r²SCAN gives ScTa6C3S6 in C2/m, #12 an energy above hull of 18 meV/atom, a cohesive energy of 6.98 eV/atom, a states at Fermi level of 0.24 per eV per atom, an unenhanced Sommerfeld coefficient of 9.0 mJ/(mol K²), a density of 8.84 g/cm³ and a formation energy with spin-orbit coupling of -1.201 eV/atom. r²SCAN predicts that Pd12PtCu3 in P4/mmm, #123 has an energy above hull of 10 meV/atom, a cohesive energy of 4.21 eV/atom, a states at Fermi level of 1.15 per eV per atom, an unenhanced Sommerfeld coefficient of 43.4 mJ/(mol K²), a density of 12.01 g/cm³ and a formation energy with spin-orbit coupling of -0.048 eV/atom. r²SCAN gives PtBe12 in I4/mmm, #139 an energy above hull of 130 meV/atom, a cohesive energy of 4.04 eV/atom, a states at Fermi level of 0.13 per eV per atom, an unenhanced Sommerfeld coefficient of 3.9 mJ/(mol K²), a density of 4.61 g/cm³ and a formation energy with spin-orbit coupling of -0.091 eV/atom. In experiments on it, the density is 4.521 g/cm³ (X-ray density). r²SCAN gives MgPd5Zn6 in Immm, #71 an energy above hull of 32 meV/atom, a cohesive energy of 3.10 eV/atom, a states at Fermi level of 0.35 per eV per atom, an unenhanced Sommerfeld coefficient of 10.1 mJ/(mol K²) and a density of 9.16 g/cm³. r²SCAN gives Zr4WZn3 in P4/mmm, #123 an energy above hull of 61 meV/atom, a cohesive energy of 4.60 eV/atom, a states at Fermi level of 0.59 per eV per atom, an unenhanced Sommerfeld coefficient of 11.20 mJ/(mol K²), a density of 8.31 g/cm³ and a formation energy with spin-orbit coupling of -0.200 eV/atom. r²SCAN predicts that Nb2CAs MAX phase in P63/mmc, #194 has an energy above hull of 0.0 meV/atom, a cohesive energy of 6.59 eV/atom, a states at Fermi level of 0.33 per eV per atom, an unenhanced Sommerfeld coefficient of 3.16 mJ/(mol K²) and a density of 7.88 g/cm³. When it is measured, the Sommerfeld coefficient is 4.72 mJ/(mol K²) (MAX phase, low-temperature heat capacity) and the density is 8.05 g/cm³. r2SCAN+rVV10 gives Eu4AsSe3 in I4/mmm, #139 an energy above hull of 0.0 meV/atom, a cohesive energy of 4.74 eV/atom, a states at Fermi level of 1.16 per eV per atom, an unenhanced Sommerfeld coefficient of 21.92 mJ/(mol K²) and a density of 6.85 g/cm³. r²SCAN gives TiRhPtCu in Pmmm, #47 an energy above hull of 0.0 meV/atom, a cohesive energy of 5.65 eV/atom, a states at Fermi level of 0.17 per eV per atom, an unenhanced Sommerfeld coefficient of 1.64 mJ/(mol K²), a density of 12.32 g/cm³ and a formation energy with spin-orbit coupling of -0.717 eV/atom. r²SCAN gives WRhIr4 in Cmmm an energy above hull of 26 meV/atom, a cohesive energy of 7.21 eV/atom, a states at Fermi level of 0.56 per eV per atom, an unenhanced Sommerfeld coefficient of 7.98 mJ/(mol K²), a density of 20.39 g/cm³ and a formation energy with spin-orbit coupling of -0.226 eV/atom. r²SCAN predicts that ZrNiIn in Pmma, #51 has an energy above hull of 0.0 meV/atom, a cohesive energy of 4.74 eV/atom, a states at Fermi level of 0.37 per eV per atom, an unenhanced Sommerfeld coefficient of 2.61 mJ/(mol K²) and a density of 8.22 g/cm³. r²SCAN predicts that V11Pt in Immm, #71 has an energy above hull of 0.0 meV/atom, a cohesive energy of 4.95 eV/atom, a states at Fermi level of 1.02 per eV per atom, an unenhanced Sommerfeld coefficient of 28.8 mJ/(mol K²), a density of 7.86 g/cm³ and a formation energy with spin-orbit coupling of -0.198 eV/atom. r²SCAN gives MgPd6Ga5 in Cmmm, #65 an energy above hull of 56 meV/atom, a cohesive energy of 3.99 eV/atom, a states at Fermi level of 0.33 per eV per atom, an unenhanced Sommerfeld coefficient of 9.4 mJ/(mol K²) and a density of 9.55 g/cm³. r2SCAN+rVV10 gives TiBi in P4/nmm, #129 an energy above hull of 37 meV/atom, a cohesive energy of 3.96 eV/atom, a states at Fermi level of 0.67 per eV per atom, an unenhanced Sommerfeld coefficient of 3.18 mJ/(mol K²), a density of 8.80 g/cm³ and a formation energy with spin-orbit coupling of -0.204 eV/atom. r²SCAN gives Sr2MgAg7 in P-4m2 an energy above hull of 66 meV/atom, a cohesive energy of 2.70 eV/atom, a states at Fermi level of 0.45 per eV per atom, an unenhanced Sommerfeld coefficient of 10.7 mJ/(mol K²) and a density of 6.78 g/cm³. r²SCAN predicts that V8C3N2 in C2/m has an energy above hull of 85 meV/atom, a cohesive energy of 6.14 eV/atom, a states at Fermi level of 0.66 per eV per atom, an unenhanced Sommerfeld coefficient of 20.2 mJ/(mol K²) and a density of 5.90 g/cm³. r²SCAN gives Au6Ga2Sb in C2/m an energy above hull of 78 meV/atom, a cohesive energy of 3.23 eV/atom, a states at Fermi level of 0.31 per eV per atom, an unenhanced Sommerfeld coefficient of 6.57 mJ/(mol K²), a density of 13.74 g/cm³ and a formation energy with spin-orbit coupling of -0.033 eV/atom. r2SCAN+rVV10 gives Au3SbTe in R3m, #160 an energy above hull of 131 meV/atom, a cohesive energy of 3.29 eV/atom, a states at Fermi level of 0.05 per eV per atom, an unenhanced Sommerfeld coefficient of 0.55 mJ/(mol K²), a density of 10.19 g/cm³ and a formation energy with spin-orbit coupling of 0.088 eV/atom. r²SCAN predicts that CaIr2Al9 in P6/mmm, #191 has an energy above hull of 62 meV/atom, a cohesive energy of 4.61 eV/atom, a states at Fermi level of 0.14 per eV per atom, an unenhanced Sommerfeld coefficient of 4.0 mJ/(mol K²), a density of 4.93 g/cm³ and a formation energy with spin-orbit coupling of -0.552 eV/atom. r2SCAN+rVV10 predicts that La4GeP2S in P2/m, #10 has an energy above hull of 28 meV/atom, a cohesive energy of 5.68 eV/atom, a states at Fermi level of 0.15 per eV per atom, an unenhanced Sommerfeld coefficient of 2.72 mJ/(mol K²) and a density of 5.39 g/cm³. r²SCAN predicts that CsK4Ag3F12 in Im-3, #204 has an energy above hull of 48 meV/atom, a cohesive energy of 3.32 eV/atom, a states at Fermi level of 0.75 per eV per atom, an unenhanced Sommerfeld coefficient of 35.4 mJ/(mol K²) and a density of 3.67 g/cm³. r²SCAN predicts that BaMgAlGe2 in I-4m2, #119 has an energy above hull of 37 meV/atom, a cohesive energy of 3.51 eV/atom, a states at Fermi level of 0.38 per eV per atom, an unenhanced Sommerfeld coefficient of 4.45 mJ/(mol K²) and a density of 4.62 g/cm³. r²SCAN predicts that PtCdSn in R-3m, #166 has an energy above hull of 0.0 meV/atom, a cohesive energy of 3.79 eV/atom, a states at Fermi level of 0.38 per eV per atom, an unenhanced Sommerfeld coefficient of 2.70 mJ/(mol K²), a density of 10.83 g/cm³ and a formation energy with spin-orbit coupling of -0.428 eV/atom. r²SCAN gives Ag5BiS5 in C2/m, #12 an energy above hull of 83 meV/atom, a cohesive energy of 2.96 eV/atom, a states at Fermi level of 0.37 per eV per atom, an unenhanced Sommerfeld coefficient of 9.7 mJ/(mol K²), a density of 6.59 g/cm³ and a formation energy with spin-orbit coupling of -0.075 eV/atom. r²SCAN gives CsAuTl in P21/c, #14 an energy above hull of 42 meV/atom, a cohesive energy of 2.31 eV/atom, a states at Fermi level of 0.49 per eV per atom, an unenhanced Sommerfeld coefficient of 3.48 mJ/(mol K²), a density of 7.86 g/cm³ and a formation energy with spin-orbit coupling of -0.236 eV/atom.